Simulation summary

crystal & space group & theory & result \\
\hline
Ga5AlN3As3 & P3m1 & PET-OMAD-S (machine-learned potential) & cell volume V (Z = 1) 196.1 Å³; volume per atom 16.34 Å³ \\
hexagonal Nb$_{3}$Co$_{3}$GeSi$_{2}$ & P-6 & PET-OMat-S (machine-learned potential) & cell volume V (Z = 1) 124.6 Å³ \\
orthorhombic RbGaS$_{2}$ & Ama2 & PET-OMat-S (machine-learned potential) & cell volume V 538.3 Å³; number of formula units Z 4 \\
rhombohedral Ga$_{4}$B$_{3}$Sb$_{7}$ & R3m & r2SCAN+D3(BJ)-ATM & unit cell volume (hexagonal axes, Z = 3) 1000 Å³ \\
monoclinic Zr$_{2}$Al$_{5}$Si & P2$_{1}$/m & DFT (r2SCAN) & unit cell volume (Z = 2) 272.5 Å³ \\
monoclinic In$_{3}$GaNPAs$_{2}$ & Cm & PET-OMAD-S+D3(BJ) (machine-learned potential) & unit cell volume (16 atoms) 348.7 Å³; volume per atom 21.80 Å³ \\
MnAu2 & I4/mmm & DFT (PBEsol) & conventional cell volume 95.96 Å³; number of atoms in the cell 6 \\
Ag & Pm-3n & PET-MAD-S 1.6 (machine-learned potential) & volume of the conventional unit cell 144.5 Å³; number of atoms in the cell 8 \\